Calculated properties

## Al2TeS2 (space group Cc)
r²SCAN results
volume of the unit cell: 505.0 Å³
number of atoms in the cell: 20